Calculated properties

Formula	Symmetry	Case	Theory	Remark	Result
SmLa2Na3S6	C2/m	-	r2SCAN+rVV10	-	conduction-band effective mass along b 0.60 m0; electron eff. mass (5° off the (100) normal) 0.61 m0; effective mass m_n* for electrons 5° away from the c axis 0.65 m0
scandium aluminate perovskite	-	-	G0W0 from r2SCAN	-	computed E_g (G0W0) 7.71 eV
Sn2Ti3O8	Pbam	-	r²SCAN	-	theoretical density 3.59 g/cm³; energy above the convex hull of competing phases 68 meV per atom; cohesive energy 6.00 eV atom⁻¹
In4RuMg	I4/mcm	-	r²SCAN	metallic, and in good metals electrons carry most of the heat	B/G ratio 4.72; speed of sound (longitudinal) 3.52 km/s; transverse sound velocity 1.43 km/s; v_m 1.62 km/s; T_Debye 173 K; κ_L,min 0.46 W/mK
Sc3Mg3Pt2	P-62m	-	r²SCAN	-	hyperbolic spectral bandwidth Δ(ħω) 0.00 eV; average interband contribution to Im(ε) in the 800–2500 nm range 46
ordered Hf0.5Zr0.5O2	I41/a	(1 1 4) face, top layer a half-occupied layer of O, then a half-occupied layer of O and HfZr, from the bulk band edges	r²SCAN	-	conduction band minimum below the vacuum level 3.41 eV
PoO2 (polonium dioxide)	Fm-3m	-	r²SCAN	-	per-atom electron population of the occupied Po(6p) states 1.6; band center ε_6p − E_VBM of occupied Po states -4.90 eV; per-atom electron population of the occupied O(2p) states 4.9; band center ε_2p − E_VBM of occupied O states -2.79 eV
MnP-type nickel monosilicide	-	-	r²SCAN	-	L* value 77; a* coordinate in CIELAB color space -4; colour coordinate b* 4; CIELAB chroma C* 5
Be3W2Si	P4332	-	r²SCAN	-	mean atomic volume 10.9 Å^3/atom
Ni19Ho5P12	P-62m	-	r²SCAN	4f levels left out	computed E_gap 0.00 eV
ordered AgAlTe1.5Se0.5	C2	-	GW (G0W0 from r2SCAN)	-	computed E_gap 2.29 eV
InAg2Se3	Cc	-	r2SCAN+rVV10	-	mean Ag Bader volume 22.9 Å3; mean In Bader volume 21.2 Å3; mean Se Bader volume 31.2 Å3